DFT results

Bi2MnGaO6 (Pc) by r2SCAN+U+rVV10 → volume 12.9 Å³/atom
Sr6Mg2(CO4)(BO3)4 (Fd-3, No. 203) by DFT (r2SCAN) → volume 12.9 Å³/atom